Simulation summary

Formula	Space group	Case	Functional	Remark	Result
Sr2SbO2Se2	No. 12	-	r²SCAN	-	electrons per atom (filled shells, Sb 5s) 1.5; band centre from the Fermi level (filled shells, Sb 5s) -8.40 eV; electrons per atom (filled shells, Sb 5p) 1.7; band centre from the Fermi level (filled shells, Sb 5p) -4.98 eV; electrons per atom (filled shells, O 2p) 5.2; band centre from the Fermi level (filled shells, O 2p) -3.41 eV
Sc5GaGe2	No. 140	-	r²SCAN	-	states at the Fermi level per eV per atom of its element (Sc 3d) 0.60; states at the Fermi level per eV per atom of its element (Ga 4s) 0.002; states at the Fermi level per eV per atom of its element (Ga 4p) 0.13; states at the Fermi level per eV per atom of its element (Ge 4s) 0.011; states at the Fermi level per eV per atom of its element (Ge 4p) 0.12
Cu2TlAlS4	I-42m	-	PBE0	-	calculated smallest direct gap 1.656 eV
SrYAl3O7	No. 35	free holes	HSE06 + spin-orbit coupling	The holes are so heavy that they may hop rather than move in bands, which the calculation assumes	highest power factor over relaxation time (300 K) 6.9 ×10¹⁰ W/(m K² s); highest power factor over relaxation time (600 K) 12 ×10¹⁰ W/(m K² s); highest power factor over relaxation time (900 K) 15 ×10¹⁰ W/(m K² s)
Ca2SiN2	No. 64	-	r²SCAN	-	states at the Fermi level per eV per atom of its element (Ca 3d) 0.025; states at the Fermi level per eV per atom of its element (Si 3p) 0.070; states at the Fermi level per eV per atom of its element (N 2p) 0.034
CdLa2MnO6	No. 146	R3 order with 43% unlike pairs	r2SCAN+rVV10	doubtful: it includes the strain energy of another functional's geometry	formation energy -2.76 eV/atom
SrLaMgTaO6	No. 7	Li_Sr	HSE06	-	transition level above valence band (0/-1) 0.81 eV; transition level below conduction band (0/-1) 4.99 eV
AuCu4Zn4	No. 139	Hg_Zn, 1 in 12	MS-B86bl	-	density of states within about 0.4 eV of the Fermi level 0.288 states/eV per atom
a-Hf2P2O9 in contact with 4H-SiC	-	-	r2SCAN with hybrid band edges	a learned potential made the glass	hole barrier 2.47 eV
Cs2RbScF6	No. 225	-	r²SCAN	-	mean Bader charge (Cs) 0.93 e; mean Bader charge (Rb) 0.90 e; mean Bader charge (Sc) 2.23 e; mean Bader charge (F) -0.83 e
YBeSiN3	No. 9	-	r²SCAN	-	net magnetic moment 0.00 μB/atom
barium hexahydroxocuprate(II)	No. 14	-	r²SCAN	-	shear modulus 25.0 GPa; Young's modulus 64.6 GPa; Poisson ratio 0.29; density 4.50 g/cm³; hydrostatic bulk modulus 50.6 GPa; universal anisotropy index 0.50
Li2FeGaO4	P2/m	-	r2SCAN+U shifted to the HSE06 gap	-	refractive index at long wavelengths 1.96; electronic permittivity 3.83; refractive index at 589 nm 2.01; birefringence at long wavelengths 0.121; birefringence at 589 nm 0.142; Abbe number 24
Ba4BiS2	No. 63	-	r2SCAN+rVV10	-	states at the Fermi level per eV per atom of its element (Ba 5d) 0.11; states at the Fermi level per eV per atom of its element (Bi 6s) 0.002; states at the Fermi level per eV per atom of its element (Bi 6p) 0.027; states at the Fermi level per eV per atom of its element (S 3p) 0.010
indium tungstate	No. 6	-	r2SCAN, of the electrons alone, at long wavelengths	-	birefringence 0.071; refractive index 1.598
Ce3Al4Si6	P-3m1	-	r²SCAN	-	volume 21.0 Å³/atom
LaRhAl	No. 57	-	r²SCAN	-	nearest neighbours (Rh–Al) 2.59 Å; nearest neighbours (La–Rh) 3.02 Å
Ce2H2I3Cl	No. 156	-	r2SCAN+rVV10	-	sizes of spin moments (with spin-orbit coupling, Ce) 0.92 μB
Ga2Al2BAs5	No. 8	Cm order with 58% unlike pairs	HSE06	-	volume 20.7 Å³/atom
Ti7B3	P63mc	-	r²SCAN	-	net magnetic moment 0.00 μB/atom
Ta4Ir5Sb5	No. 82	-	r²SCAN	signs depend on the cell's orientation	ions' part of the Pockels coefficient (r41) 0.40 pm/V; ions' part of the Pockels coefficient (r63) 0.37 pm/V; ions' part of the Pockels coefficient (r51) -0.26 pm/V; ions' part of the Pockels coefficient (r13) -0.20 pm/V
La2NiBeI	No. 187	-	r2SCAN+rVV10	-	states at Fermi level with spin-orbit coupling 0.52 per eV per atom
(10-10) YRh3 surface	No. 194	-	r²SCAN	on (10−10), next to Rh and Y	barrier to splitting gaseous N2 in r2SCAN 0.35 eV; barrier to splitting adsorbed N2 in r2SCAN 1.70 eV; transition-state energy for splitting N2 in r2SCAN 0.35 eV; energy of N2's fragments side by side in r2SCAN 0.25 eV
ordered Mg0.5Zn0.5Se	No. 33	V_Se, site 4a at 0.09 0.13 0.38, in the growth that favours it most	r2SCAN+rVV10 with HSE06 band edges	-	formation energy with Fermi level at valence band top (charge +2) -0.81 eV; formation energy with Fermi level at valence band top (charge +1) 1.14 eV; formation energy with Fermi level at valence band top (charge 0) 2.45 eV; formation energy with Fermi level at valence band top (charge -1) 5.40 eV; formation energy with Fermi level at valence band top (charge -2) 8.44 eV